We ran DFT-r2SCAN on La2PtRhSi4 (space group Amm2, no. 38) and found that its magnetic moment per atom is 0.09 μ_B/atom. When La3ZnSn2 (space group Pnma) is calculated with r2SCAN+rVV10 (remark: the magnetic order is undecided), the magnetic moment per atom is 0.18 μ_B/atom. We ran r2SCAN+U on Mn2O14P4Sr (space group P-1, no. 2) and found that its magnetic moment per atom is 0.00 μ_B/atom. When SeSi (space group Cmc2_1, no. 36) is calculated with r2SCAN+rVV10, the magnetic moment per atom is 0.00 μ_B/atom.